{"formula": "KNbSe3", "sg": "R3m", "xc": "r2SCAN meta-GGA", "unit cell volume (hexagonal axes, Z = 3) [Å³]": 415.3}
{"formula": "NaTa2Se4", "sg": "Imm2", "xc": "r2SCAN meta-GGA", "unit cell volume [Å³]": 323.8, "number of formula units Z": 2}
{"formula": "NiPtHf2", "sg": "Amm2, orthorhombic", "xc": "DFT-LDA", "unit cell volume [Å³]": 133.6, "number of formula units Z": 2, "volume per atom [Å³]": 16.70}
{"formula": "Zn2CdTe3", "sg": "Cc, monoclinic", "xc": "bond-order (force field)", "unit cell volume [Å³]": 706.5, "number of atoms in the cell": 24}
{"formula": "ZrNbGaC", "sg": "P-6m2", "xc": "r2SCAN meta-GGA", "unit cell volume [Å³]": 124.6, "number of formula units Z": 2}
{"formula": "IrMnSr2O6", "sg": "Cmc2_1, orthorhombic", "xc": "r2SCAN meta-GGA", "unit cell volume [Å³]": 495.6, "number of formula units Z": 4}
{"formula": "rucklidgeite (Bi2PbTe4)", "xc": "rev-vdW-DF2", "unit cell volume (hexagonal axes, Z = 3) [Å³]": 724.5, "volume per atom [Å³]": 34.50}
{"formula": "In2ScYN4", "sg": "R3m, rhombohedral", "xc": "MACE-MPA-0 (machine-learned potential)", "unit cell volume (hexagonal axes) [Å³]": 630.2, "number of formula units Z": 6}
{"formula": "Ag2KCs3As2", "sg": "Pm, monoclinic", "xc": "HSE06 hybrid DFT", "unit cell volume [Å³]": 289.3, "number of formula units Z": 1}
{"formula": "NbHf2O6", "sg": "P-3m1, trigonal", "xc": "PET-OMAD-S (machine-learned potential)", "unit cell volume [Å³]": 93.79, "number of formula units Z": 1}
{"formula": "Zn3SeTe2", "sg": "P3m1, trigonal", "xc": "GGA-PBEsol", "unit cell volume [Å³]": 313.1, "number of atoms in the cell": 12, "volume per atom [Å³]": 26.09}
{"formula": "ZnMgLi2As2", "sg": "P-4m2, tetragonal", "xc": "SCAN", "unit cell volume [Å³]": 109.8, "number of formula units Z": 1}
{"formula": "ZrHfIr6", "sg": "P4/mmm", "xc": "r2SCAN meta-GGA", "unit cell volume [Å³]": 123.2, "number of atoms in the cell": 8, "volume per atom [Å³]": 15.39}
{"formula": "HgLiCsTe2", "sg": "I-4m2, tetragonal", "xc": "r2SCAN meta-GGA", "unit cell volume [Å³]": 343.5, "number of formula units Z": 2}
{"formula": "Ag7Pd", "sg": "Fm-3m, cubic", "xc": "optB86b-vdW", "unit cell volume [Å³]": 536.2, "number of atoms in the cell": 32, "volume per atom [Å³]": 16.76}
{"formula": "Sc2GeSe4", "sg": "Fd-3m", "xc": "GGA-PBEsol", "unit cell volume (56 atoms) [Å³]": 1399}
{"formula": "Na3In", "sg": "Fm-3m", "xc": "GGA-PBE", "unit cell volume [Å³]": 479.3, "number of formula units Z": 4}
{"formula": "RuSe2", "sg": "Pa-3", "xc": "r2SCAN meta-GGA", "unit cell volume [Å³]": 212.9, "number of atoms in the cell": 12, "volume per atom [Å³]": 17.74}
{"formula": "AgPd5Sc4", "sg": "P4/mmm, tetragonal", "xc": "r2SCAN meta-GGA", "unit cell volume [Å³]": 174.1, "number of atoms in the cell": 10}
{"formula": "BaLi2GeO4", "sg": "I-42m, tetragonal", "xc": "r2SCAN meta-GGA", "unit cell volume (Z = 2) [Å³]": 207.9}
{"formula": "ZnPb3S4", "sg": "Pmm2, orthorhombic", "xc": "r2SCAN meta-GGA", "unit cell volume (8 atoms) [Å³]": 204.2}
{"formula": "ScAl5N6", "sg": "P31m", "xc": "r2SCAN meta-GGA", "unit cell volume (12 atoms) [Å³]": 131.7}
{"formula": "Ba2CoAuN", "sg": "P4/mmm", "xc": "r2SCAN meta-GGA", "unit cell volume [Å³]": 116.9, "number of atoms in the cell": 5, "volume per atom [Å³]": 23.39}
{"formula": "AlB2N2P", "sg": "P3m1", "xc": "r2SCAN-L", "unit cell volume [Å³]": 56.66, "number of formula units Z": 1}
{"formula": "ZnCd3O4", "sg": "Pmn2_1, orthorhombic", "xc": "r2SCAN meta-GGA", "unit cell volume [Å³]": 240.5, "number of formula units Z": 2}
{"formula": "Ba6HfZr3O14", "sg": "Amm2", "xc": "GGA-PBEsol", "unit cell volume [Å³]": 753.0, "number of formula units Z": 2}
{"formula": "SnLi4SiS6", "sg": "Cm, monoclinic", "xc": "r2SCAN+SOC", "unit cell volume [Å³]": 503.1, "number of formula units Z": 2, "volume per atom [Å³]": 20.96}
{"formula": "Nb5WCr4", "sg": "P4/mmm", "xc": "r2SCAN meta-GGA", "unit cell volume (10 atoms) [Å³]": 151.5, "volume per atom [Å³]": 15.15}
{"formula": "orthorhombic SnSe", "sg": "Pnma, orthorhombic", "xc": "rVV10", "unit cell volume [Å³]": 230.8, "number of atoms in the cell": 8}
{"formula": "HfZrCaPbO6", "sg": "F-43m, cubic", "xc": "SevenNet-l3i5 (machine-learned potential)", "unit cell volume (40 atoms) [Å³]": 576.1}
{"formula": "HgBa", "sg": "Pm-3m, cubic", "xc": "MACE-MPA-0 (machine-learned potential)", "unit cell volume (2 atoms) [Å³]": 74.19}
{"formula": "Bi2PdSr6", "sg": "P-62m, hexagonal", "xc": "r2SCAN+rVV10", "unit cell volume [Å³]": 329.9, "number of atoms in the cell": 9}